DFT results

When ordered Mg₀.₆Zn₀.₄O [R3̄m] is calculated with GGA-PBEsol, the calculated band-gap energy is 2.81 eV.